Formula, Symmetry, Case, Theory, Remark, Trapping energy E_trap [eV]
delafossite copper scandium oxide, R3̄m, hole self-trapping, DFT (r2SCAN), no self-trapped carrier was found, 0.00
rock-salt strontium telluride, -, small electron polaron, r2SCAN+rVV10, no self-trapped carrier was found, 0.00